{"formula": "Co₂Mn₃O₈", "sg": "Pmn2₁", "xc": "r2SCAN+U", "formation energy [eV per atom]": -1.72}